Computed values

stannite MgCu$_2$SnS$_4$ was studied in DFT-r2SCAN, where its conventional cell volume equals 329.2 Å³ and its number of atoms in the cell equals 16.
Sr$_2$BiNbO$_6$ (Pc, #7) was studied in DFT-r2SCAN, where its conventional cell volume equals 296.2 Å³ and its number of formula units Z equals 2.
Within DFT-r2SCAN, C3N (P6/mmm) is found to have a conventional cell volume (8 atoms) of 72.24 Å³.
phi-Mn$_3$Al$_{10}$ was studied in DFT-r2SCAN, where its conventional cell volume equals 383.8 Å³ and its number of formula units Z equals 2.
CoNi$_5$In$_2$ (I4/mmm, #139) was studied in SevenNet-0 (machine-learned potential), where its conventional cell volume equals 209.1 Å³ and its number of atoms in the cell equals 16.
Within DFT-PBE, Zr$_4$Co$_7$Ge$_6$ (Im$\bar{3}$m, #229) is found to have a conventional cell volume of 489.7 Å³, a number of atoms in the cell of 34 and a volume per atom of 14.40 Å³.
ZnP2O6 (C2/c) was studied in DFT-PBE, where its conventional cell volume (Z = 4) equals 431.4 Å³.
Pb$_4$Sn$_2$S$_4$TeSe (Amm2, #38) was studied in SevenNet-0 (machine-learned potential), where its conventional cell volume (24 atoms) equals 706.1 Å³.
Within optB86b-vdW, Pb$_2$HgBr$_6$ (P$\bar{1}$, #2) is found to have a conventional cell volume of 295.4 Å³, a number of atoms in the cell of 9 and a volume per atom of 32.82 Å³.
LaIr$_3$Pt$_2$ (P6/mmm, #191) was studied in DFT-r2SCAN, where its conventional cell volume (6 atoms) equals 108.4 Å³.
Within PET-OMat-S (machine-learned potential), Ti$_4$GaGeN$_2$ (P$\bar{6}$m2, #187) is found to have a conventional cell volume (8 atoms) of 104.4 Å³.
Within DFT-PBEsol, Hf$_2$CN (P4/mmm, #123) is found to have a conventional cell volume of 47.05 Å³ and a number of atoms in the cell of 4.
Within r2SCAN+rVV10, Pa$_5$Bi$_3$ (P6$_3$/mcm, #193) is found to have a conventional cell volume (16 atoms) of 447.2 Å³.
Bi$_6$Se$_2$S$_4$Te$_3$ (Cm, #8) was studied in rev-vdW-DF2, where its conventional cell volume (Z = 2) equals 882.9 Å³.
Within DFT-PBE, InTe (I4/mcm, #140) is found to have a conventional cell volume of 538.3 Å³, a number of formula units Z of 8 and a volume per atom of 33.65 Å³.
Within r2SCAN+rVV10, Fe$_2$ScSbS$_5$ (P1, #1) is found to have a conventional cell volume (Z = 2) of 387.4 Å³ and a volume per atom of 21.52 Å³.
Within DFT-r2SCAN, Y$_6$MoO$_{12}$ (R$\bar{3}$, #148) is found to have a conventional cell volume (hexagonal axes, Z = 3) of 767.8 Å³ and a volume per atom of 13.47 Å³.
Within r2SCANh, KTlGeCl$_6$ (F$\bar{4}$3m, #216) is found to have a conventional cell volume (Z = 4) of 935.6 Å³.
Within DFT-PBE, Cs$_3$SrCa$_2$Bi$_3$ (Pmmn, #59) is found to have a conventional cell volume of 865.4 Å³ and a number of formula units Z of 2.
Within MACE-MPA-0 (machine-learned potential), Sr$_2$AuZn$_3$ (Imm2, #44) is found to have a conventional cell volume (Z = 2) of 308.1 Å³.
Within DFT-HSE06, Ni$_3$PdInBi (P$\bar{6}$m2, #187) is found to have a conventional cell volume of 92.20 Å³ and a number of formula units Z of 1.
Within r2SCAN+D3(BJ), Nb4Te5S3 (Cm) is found to have a conventional cell volume of 588.0 Å³ and a number of formula units Z of 2.
Within DFT-r2SCAN, In$_6$GaAs$_7$ (R3, #146) is found to have a conventional cell volume (hexagonal axes) of 1159 Å³, a number of atoms in the cell of 42 and a volume per atom of 27.59 Å³.
TiNb$_3$Ru (R3m, #160) was studied in MS0, where its conventional cell volume (hexagonal axes, Z = 3) equals 247.4 Å³.
Re$_2$Se$_3$S (P$\bar{1}$, #2) was studied in r2SCAN+rVV10, where its conventional cell volume equals 244.8 Å³ and its number of formula units Z equals 2.
stannite Cu$_2$HgSiTe$_4$ was studied in DFT-PBEsol, where its conventional cell volume (Z = 2) equals 436.8 Å³.
Hf$_2$GeSiSe$_2$ (P4/nmm, #129) was studied in DFT-r2SCAN, where its conventional cell volume equals 221.8 Å³, its number of formula units Z equals 2 and its volume per atom equals 18.48 Å³.
Within DFT-r2SCAN, HfTi$_2$O$_6$ (I4$_1$/amd, #141) is found to have a conventional cell volume (Z = 4) of 441.7 Å³.
Within HSE06+D3, HgCdTeS (R3m, #160) is found to have a conventional cell volume (hexagonal axes) of 346.4 Å³ and a number of formula units Z of 3.
Ag$_8$Hg$_3$Ge$_4$RuTe$_8$S$_8$ (C2, #5) was studied in r2SCAN+rVV10, where its conventional cell volume equals 1671 Å³ and its number of formula units Z equals 2.
LaOsO$_4$ (P2/c, #13) was studied in DFT-r2SCAN, where its conventional cell volume equals 163.7 Å³ and its number of formula units Z equals 2.
LiNi$_3$O$_6$ (C2/m, #12) was studied in r2SCAN+U, where its conventional cell volume (20 atoms) equals 199.2 Å³ and its volume per atom equals 9.960 Å³.